Computed values

We ran r²SCAN+U+rVV10 on Fe5(TeO3)6Cl2 (space group P1) and found that its N_V (300 K) is 6.3e+20 cm^-3, its ΔE to next VB (same spin) is 1.17 eV and its E_VBM − E_VBM(opposite spin) is 0.89 eV. We ran r2SCAN meta-GGA on tetragonal Nb3Si2 (space group P4/mbm, #127) and found that its average linear thermal expansivity at T = 300 K is 6.5 ppm/K, its linear thermal expansivity α averaged over the range 300–1000 K is 7.2 ppm/K, its mean linear CTE at 300 K (full QHA) is 6.7 ppm/K, its thermodynamic Gruneisen parameter (300 K) is 1.68, its (∂P/∂T)_V at 300 K is 3.9 MPa/K and its zero-point volume expansion is 0.39 % of volume. We ran r2SCAN meta-GGA on tetragonal Ti18TaFeC20 (space group I4/m, #87) and found that its shear elastic modulus is 194 GPa and its modulus of elasticity is 467 GPa. When the (10-10) surface of Ta2AgAl3 (space group P63/mmc) (9.0 Å film) is calculated with r2SCAN meta-GGA, the density of states within about 0.2 eV of the Fermi energy is 0.407 states/eV per atom. We ran r²SCAN+rVV10 on Tl3SmAc2Se6 (space group C2/m) and found that its effective electron mass at 2° to the a direction is 0.53 m0, its effective electron mass in the b direction is 0.96 m0 and its m_e* (2° from c*) is 1.6 m0. We ran r2SCAN meta-GGA on barium tetragermanate-type BaSi4O9 (space group P321, #150) and found that its mean coefficient of linear thermal expansion at 100 K is 2.3 ppm/K, its mean coefficient of linear thermal expansion at 200 K is 3.6 ppm/K, its mean coefficient of linear thermal expansion at 300 K is 4.7 ppm/K, its mean coefficient of linear thermal expansion at 400 K is 5.4 ppm/K, its mean coefficient of linear thermal expansion at 500 K is 5.8 ppm/K and its mean coefficient of linear thermal expansion at 700 K is 6.3 ppm/K. We ran the study of adsorption in HSE06+D4 (starting from r²SCAN's structures) on the rhombohedral Ta8Rh (10-10) surface (space group R-3, #148) and found that its adsorption energy ΔE_H calculated with HSE06+D4 is -1.285 eV. When cubic sodium tetraselenophosphate is calculated with r2SCAN meta-GGA, the dE_g/dP is -95.9 meV/GPa, the computed volume deformation potential of the band gap a_V is 2.24 eV, the computed slope of the minimum direct gap vs. ln(V/V_0) is 2.24 eV and the bulk modulus is 23.3 GPa. We ran r2SCAN meta-GGA on monoclinic Sr2YBiO6 (space group C2/m, #12) and found that its density-of-states mass of conduction electrons is 0.53 m0, its effective density of states for electrons at T = 300 K is 9.8e+18 cm^-3, its ΔE to next CB is 4.18 eV, its effective mass (holes) is 2.5 m0, its valence-band density-of-states effective mass is 3.3 m0 and its N_V (300 K) is 1.5e+20 cm^-3. When tetragonal Rh5PdAl4 (space group P4/mmm, #123) is calculated with r2SCAN meta-GGA, the computed band-gap energy is 0.00 eV. We ran r2SCAN meta-GGA on Heusler Co2MnSb (space group Fm-3m) and found that its V/N is 13.3 Å³ per atom. When rhombohedral CsLaS2 (space group R-3m, #166) is calculated with r2SCAN meta-GGA, the phononic thermal conductivity κ_ph parallel to the crystallographic a axis at 300 K from the BTE at the r2SCAN level is 3.16 W/(m K), the lattice contribution to the thermal conductivity along b at 300 K (Boltzmann transport, r2SCAN meta-GGA) is 3.16 W/(m K), the c-axis lattice thermal conductivity at 300 K from the Boltzmann transport equation with r2SCAN is 2.04 W/(m K), the mean free path above which phonons carry half of the heat at 300 K (Boltzmann transport, r²SCAN) is 17.4 nm, the lattice contribution to the thermal conductivity at 300 K (directional average, single isotope per element, r2SCAN + BTE) is 2.79 W/(m K) and the τ_4ph⁻¹/τ_tot⁻¹ for heat-carrying modes (r2SCAN-BTE, T = 300 K) is 12.6 %. When electron carriers in orthorhombic Zn2NI (space group Pnma, #62) is calculated with r²SCAN + SOC, the thermopower at 600 K for a doping level of 1e+18 cm⁻³ is -379 μV/K, the thermopower at 600 K for a doping level of 1e+19 cm⁻³ is -191 μV/K and the thermopower at 600 K for a doping level of 1e+20 cm⁻³ is -61 μV/K. When trigonal SrSnWO6 (space group P-31c, #163) is calculated with r2SCAN meta-GGA, the average Bader charge of Sr is 1.72 e, the average Bader charge of Sn is 2.59 e, the average Bader charge of W is 3.15 e and the average Bader charge of O is -1.24 e. When amorphous B46H27N27 at 2.744 g/cm³ is calculated with r²SCAN+rVV10 (remark: a learned potential made the glass; the glass is under strong stress), the 300 K min. thermal conductivity (Cahill-Pohl) is 2.0 W/(m K), the glass-limit thermal conductivity from Cahill's formula for T ≫ Θ_D is 5.4 W/(m K), the longitudinal sound velocity v_l is 14.0 km/s and the shear wave speed is 8.16 km/s. We ran HSE06 hybrid DFT on trigonal LiYNi2Ge2 (space group P-3m1, #164) and found that its computed band-gap energy is 0.00 eV.